SrCaNF (R3m), N on F's site by r2SCAN with HSE06 band edges (remark: further charges may be stable) -> emission width at 300 K (electron capture at charge -1) 0.46 eV
NiCu2SiO5 (C2/c) by r2SCAN+U (remark: the magnetic order is undecided) -> largest atomic moment 1.56 μB, magnetisation 0.00 T, size of the spin polarisation at Fermi level 98 %
Zn8SeTe7 (P3m1), -1% biaxial strain in the (10-10) plane by r²SCAN (remark: without LO-TO splitting) -> highest zone-center phonon 227 cm-1
Zn8MgSc2 (Immm) by r²SCAN -> width of hyperbolic range 0.00 eV, mean interband ε2 from 800 to 2500 nm 52